Compound, Symmetry, System, Theory, Remark, Result
monoclinic Pt3Sr2O8, C2/m, conduction electrons, r2SCAN+SOC, "The undoped crystal's own electrons and holes change the coefficient by 10 μV/K or more up to 10¹⁸ per cm³ at 900 K, and the second set's often at heavier doping and lower temperature too. Those values hang on the gap, and on giving electrons and holes the same relaxation time. r2SCAN usually makes a gap too narrow. HSE06 gives these bands a gap of 2.90 eV", Seebeck coefficient α for a doping density of 1e+18/cm³ at 600 K -736 uV/K; Seebeck coefficient α for a doping density of 1e+19/cm³ at 600 K -538 uV/K; Seebeck coefficient α for a doping density of 1e+20/cm³ at 600 K -340 uV/K; Seebeck coefficient α for a doping density of 1e+21/cm³ at 600 K -145 uV/K
tetragonal Ga5Sc4La, P4/mmm, -, DFT-r2SCAN, -, atomic volume 20.1 Å³ per atom
rhombohedral AlGa2Ca4, R-3m, -, DFT-r2SCAN, -, color coordinate L* 81; a* coordinate in CIELAB color space -2; yellowness (b*) 1; chroma (C*ab) 3
monoclinic Sm2NdK3S6, C2/m, -, r2SCAN+rVV10, -, electron density-of-states effective mass 1.4 m0; effective density of states for electrons at T = 300 K 4e+19 cm^-3; energy offset of the second conduction band from the first 0.46 eV; mh* 0.94 m0; hole DOS mass mdh 1.7 m0; effective valence band density of states (300 K) 5.6e+19 cm^-3
triclinic PuHgI3, P-1, -, r2SCAN+rVV10, -, theoretical bandgap energy 0.66 eV
hexagonal La2O3, -, (Si_{La}–Hf_{La}) defect complex, PBE0, the host may rearrange around Hf_La–Si_La(+4), trap level Et − Ev (2+/4+) 0.83 eV
monoclinic MnSi2Bi, C2/m, -, r2SCAN+rVV10, -, crystal density 7.56 g/cm^3; energy above the convex hull of competing phases 61 meV per atom; cohesive energy per atom 4.05 eV atom⁻¹; density of states at the Fermi energy 0.19 per eV per atom
Sn4Zn2Sr3, -, "(110)-oriented slab, thickness: approx. 9 Å, indexing: ordered cell, substitution: Si for outermost Sn", DFT-PBEsol, -, average nearest-neighbor distance 2.801 Å; thickness excluding van der Waals radii 7.290 Å; shortest interatomic distance between a substituted site and the remainder of the film 2.433 Å
Cs2Ag2Ni(SCN)6·2H2O, P21/c, -, r2SCAN+rVV10, -, fully spin-polarised energy range at the top of the valence band 0.02 eV; spin splitting between the conduction band edges 1.07 eV
orthorhombic HgLi2SiSe2Te2, Fmm2, -, DFT-HSE06, -, frequency of the lowest Γ-point optical mode (negative values denote imaginary frequencies) 25.42 1/cm
Na2Ni3F8, C2/m, -, r2SCAN+U, -, electron effective mass along [010] 13 m0; electron effective mass along [001] 13 m0
Y2Co2In, Immm, -, DFT-r2SCAN, -, density of states at the Fermi level 0.77 per eV per atom
trigonal C6H18Cl2N18O4Zn, P3, -, r2SCAN+rVV10 shifted to the HSE06 gap, -, static refractive index n(0) 1.70; clamped-ion dielectric permittivity ε(∞) 2.88; real refractive index (589 nm) 1.72; long-wavelength Δn 0.064; birefringence Δn at 589 nm 0.070; Abbe number Vd 46
fluorite CaF2, -, (v_{Ca}–La_{Ca}) defect complex, DFT-HSE06, -, association energy for Fermi level in the middle of the gap (energy cost of separating the pair) 1.17 eV
rhombohedral BiIn2Ag, R3m, -, r2SCAN+rVV10, "metallic, and in good metals electrons carry most of the heat", B/G 4.22; longitudinal sound velocity vL 2.87 km s⁻¹; shear wave velocity 1.22 km s⁻¹; average sound speed v_avg 1.38 km s⁻¹; Debye temperature 137 K; κ_min 0.33 W/m-K
monoclinic Y6C2Se3S, C2/m, -, DFT-r2SCAN, -, small-sphere absorption in water over the 400–700 nm range 12 μm²/μm³; small-sphere absorption in water over the 700–1350 nm range 15 μm²/μm³